Task: estimate the r2SCAN meta-GGA result for Zr3Sc2CaN6 in C2/m, monoclinic.
Answer: elastic constant (C46) 3.0 GPa

Task: estimate the r2SCAN+rVV10 result for Ba2Sn2Bi2As in C2/m (remark: elastically unstable).
Answer: elastic constant (C11) 63.4 GPa, elastic constant (C12) 10.9 GPa, elastic constant (C13) 29.3 GPa, elastic constant (C22) 62.2 GPa, elastic constant (C23) 26.6 GPa and elastic constant (C33) 40.3 GPa

Task: estimate the r2SCAN+rVV10 result for Ca(O2)2 in P2/m.
Answer: elastic constant (C44) 2.7 GPa, elastic constant (C55) 11.7 GPa, elastic constant (C66) 48.3 GPa, elastic constant (C15) 1.8 GPa, elastic constant (C25) -0.1 GPa and elastic constant (C35) -3.9 GPa

Task: estimate the r2SCAN meta-GGA result for Zn4La2CaSi4 in Immm, orthorhombic.
Answer: elastic constant (C44) 61.3 GPa, elastic constant (C55) 68.2 GPa and elastic constant (C66) 51.5 GPa

Q: What does r2SCAN meta-GGA give for Sc4N3F2 in C2/m?
A: The elastic constant (C44) is 62.7 GPa, the elastic constant (C55) is 49.5 GPa, the elastic constant (C66) is 111 GPa, the elastic constant (C15) is -11.7 GPa, the elastic constant (C25) is -2.4 GPa and the elastic constant (C35) is -16.8 GPa.

Q: What does r2SCAN meta-GGA give for Al8Mg3Ba3 in Immm, orthorhombic?
A: The elastic constant (C44) is 35.5 GPa, the elastic constant (C55) is 30.8 GPa and the elastic constant (C66) is 57.3 GPa.

Task: estimate the r2SCAN meta-GGA result for Co5RhIr4 in P-1.
Answer: elastic constant (C44) 174 GPa, elastic constant (C55) 148 GPa, elastic constant (C66) 126 GPa, elastic constant (C14) 17.4 GPa, elastic constant (C15) 23.6 GPa and elastic constant (C16) -38.1 GPa

Task: estimate the r2SCAN meta-GGA result for Ga2Ni9S2 in I-4m2, tetragonal.
Answer: elastic constant (C11) 248 GPa, elastic constant (C12) 118 GPa, elastic constant (C13) 138 GPa, elastic constant (C33) 221 GPa, elastic constant (C44) 75.9 GPa and elastic constant (C66) 83.4 GPa

Q: What does r2SCAN+rVV10 give for C8H20Cu4N2O18P4 in P-1?
A: The elastic constant (C45) is -0.4 GPa, the elastic constant (C46) is -0.6 GPa and the elastic constant (C56) is -4.9 GPa.

Task: estimate the r2SCAN meta-GGA result for CaHf2TeO8 in Cmmm.
Answer: elastic constant (C44) 63.7 GPa, elastic constant (C55) 99.3 GPa and elastic constant (C66) 42.9 GPa

Q: What does r2SCAN meta-GGA give for Mn2Ca2N3 in C2/m, monoclinic?
A: The elastic constant (C46) is 6.0 GPa.

Q: What does r2SCAN meta-GGA give for kesterite ZnAg2GeS4 in I-4, tetragonal?
A: The elastic constant (C11) is 86.1 GPa, the elastic constant (C12) is 58.9 GPa, the elastic constant (C13) is 57.1 GPa, the elastic constant (C33) is 75.3 GPa, the elastic constant (C44) is 21.8 GPa and the elastic constant (C66) is 30.4 GPa.

Task: estimate the r2SCAN+rVV10 result for Ba2BiAlSe5 in Cmc21.
Answer: elastic constant (C44) 15.5 GPa, elastic constant (C55) 35.8 GPa and elastic constant (C66) 24.7 GPa

Task: estimate the r2SCAN meta-GGA result for TaHoEu2O6 in P21/c, monoclinic.
Answer: elastic constant (C11) 245 GPa, elastic constant (C12) 130 GPa, elastic constant (C13) 93.5 GPa, elastic constant (C22) 258 GPa, elastic constant (C23) 88.0 GPa and elastic constant (C33) 280 GPa

Task: estimate the r2SCAN+rVV10 result for KBeCl3 in C2/m.
Answer: elastic constant (C46) 0.8 GPa

Task: estimate the r2SCAN+rVV10 result for Cd(C2H6OS)2(SCN)2 in P-1.
Answer: elastic constant (C11) 39.5 GPa, elastic constant (C12) 6.6 GPa, elastic constant (C13) 10.0 GPa, elastic constant (C22) 22.8 GPa, elastic constant (C23) 13.0 GPa and elastic constant (C33) 25.5 GPa

Q: What does r2SCAN meta-GGA give for Pd3SbAs in C2/m, monoclinic?
A: The elastic constant (C11) is 123 GPa, the elastic constant (C12) is 83.7 GPa, the elastic constant (C13) is 85.6 GPa, the elastic constant (C22) is 189 GPa, the elastic constant (C23) is 96.9 GPa and the elastic constant (C33) is 182 GPa.

Task: estimate the r2SCAN meta-GGA result for ordered CuTe0.25Se0.25S0.5 in I-4, tetragonal.
Answer: elastic constant (C16) 0.8 GPa

Task: estimate the r2SCAN meta-GGA result for Pt3Zn8 in C2/m.
Answer: elastic constant (C11) 232 GPa, elastic constant (C12) 122 GPa, elastic constant (C13) 98.9 GPa, elastic constant (C22) 200 GPa, elastic constant (C23) 143 GPa and elastic constant (C33) 217 GPa

Q: What does r2SCAN+rVV10 give for MgCa5Te6 in C2/m, monoclinic?
A: The elastic constant (C44) is 32.5 GPa, the elastic constant (C55) is 33.1 GPa, the elastic constant (C66) is 27.2 GPa, the elastic constant (C15) is -8.0 GPa, the elastic constant (C25) is 7.6 GPa and the elastic constant (C35) is -0.2 GPa.

Task: estimate the r2SCAN+U result for Ba5Co5O14 in C2.
Answer: elastic constant (C11) 185 GPa, elastic constant (C12) 64.9 GPa, elastic constant (C13) 59.1 GPa, elastic constant (C22) 185 GPa, elastic constant (C23) 60.9 GPa and elastic constant (C33) 236 GPa

Q: What does r2SCAN meta-GGA give for Ca3ZnO4 in P4/mmm?
A: The elastic constant (C11) is 221 GPa, the elastic constant (C12) is 67.9 GPa, the elastic constant (C13) is 72.0 GPa, the elastic constant (C33) is 243 GPa, the elastic constant (C44) is 78.7 GPa and the elastic constant (C66) is 82.0 GPa.

Q: What does r2SCAN meta-GGA give for Hf2P in Pnnm, orthorhombic?
A: The elastic constant (C44) is 112 GPa, the elastic constant (C55) is 104 GPa and the elastic constant (C66) is 71.6 GPa.

Q: What does r2SCAN+rVV10 give for C9H11AlO2Se in P-1, triclinic?
A: The elastic constant (C44) is 5.0 GPa, the elastic constant (C55) is 7.4 GPa, the elastic constant (C66) is 6.7 GPa, the elastic constant (C14) is -2.7 GPa, the elastic constant (C15) is -1.3 GPa and the elastic constant (C16) is 1.3 GPa.

Task: estimate the r2SCAN+rVV10 result for Cd2P2Se6 in R-3, rhombohedral.
Answer: elastic constant (C11) 86.5 GPa, elastic constant (C12) 30.8 GPa, elastic constant (C13) 9.6 GPa, elastic constant (C33) 28.6 GPa, elastic constant (C44) 8.9 GPa and elastic constant (C14) -0.3 GPa

Q: What does r2SCAN meta-GGA give for TiMgYS4 in Imma, orthorhombic?
A: The elastic constant (C44) is 34.6 GPa, the elastic constant (C55) is 35.2 GPa and the elastic constant (C66) is 18.6 GPa.

Task: estimate the r2SCAN+rVV10 result for InBiSr2S5 in Cmc21, orthorhombic.
Answer: elastic constant (C44) 25.5 GPa, elastic constant (C55) 37.4 GPa and elastic constant (C66) 27.0 GPa

Q: What does r2SCAN meta-GGA give for Cu2Na2B12O21 in C2/c, monoclinic?
A: The elastic constant (C44) is 20.3 GPa, the elastic constant (C55) is 27.3 GPa, the elastic constant (C66) is 34.7 GPa, the elastic constant (C15) is 1.1 GPa, the elastic constant (C25) is 4.8 GPa and the elastic constant (C35) is -2.6 GPa.

Task: estimate the r2SCAN meta-GGA result for Ir2Rh3La8 in C2/m, monoclinic.
Answer: elastic constant (C46) -0.3 GPa

Q: What does r2SCAN meta-GGA give for Pt8Si2B in C2/m, monoclinic?
A: The elastic constant (C46) is -48.7 GPa.

Q: What does r2SCAN meta-GGA give for Ga3IrSr2 in P63/mmc, hexagonal?
A: The elastic constant (C11) is 96.5 GPa, the elastic constant (C12) is 25.8 GPa, the elastic constant (C13) is 47.4 GPa, the elastic constant (C33) is 178 GPa and the elastic constant (C44) is 54.7 GPa.

Q: What does r2SCAN meta-GGA give for GaZnON in Pmc21, orthorhombic?
A: The elastic constant (C11) is 299 GPa, the elastic constant (C12) is 121 GPa, the elastic constant (C13) is 101 GPa, the elastic constant (C22) is 260 GPa, the elastic constant (C23) is 111 GPa and the elastic constant (C33) is 287 GPa.